| Compound | Symmetry | Method | Result |
|---|---|---|---|
| In<sub>2</sub>Ir<sub>2</sub>Sr | I4/mmm, tetragonal | DFT-PBEsol | cell volume 220.5 Å³; number of formula units Z 2 |
| Ga<sub>3</sub>Pt<sub>2</sub> | C2/m, monoclinic | DFT-PBEsol | cell volume (Z = 2) 162.7 Å³ |
| YFe11Ge | P4/nmm | DFT-r2SCAN | cell volume (Z = 2) 351.5 Å³ |
| CeCs<sub>2</sub>Cl<sub>6</sub> | Fm-3m, cubic | DFT-HSE06 | cell volume 1283 Å³; number of formula units Z 4 |
| SnPtRhSc | I-4m2, tetragonal | DFT-PBEsol | cell volume 132.6 Å³; number of formula units Z 2 |
| MoW<sub>2</sub>C<sub>3</sub> | P-6m2, hexagonal | PET-OMat-S (machine-learned potential) | cell volume 63.12 Å³; number of formula units Z 1; volume per atom 10.52 Å³ |
| Pt<sub>4</sub>NiLa | Cmmm, orthorhombic | DFT-PBEsol | cell volume (12 atoms) 209.9 Å³ |
| Zr<sub>2</sub>PbO<sub>6</sub> | Pc, monoclinic | DFT-r2SCAN | cell volume (36 atoms) 439.6 Å³; volume per atom 12.21 Å³ |
| RbBrF2 | P63/mmc | DFT-PBEsol | cell volume 215.0 Å³; number of formula units Z 2 |
| B2 AuTi | Pm-3m, cubic | EAM (force field) | cell volume (2 atoms) 36.14 Å³; volume per atom 18.07 Å³ |
| NaLaSSe | R3m | DFT-PBEsol | cell volume (hexagonal axes, Z = 3) 314.2 Å³ |
| HgCa<sub>2</sub> | Pnma, orthorhombic | DFT-r2SCAN | cell volume (12 atoms) 374.4 Å³; volume per atom 31.20 Å³ |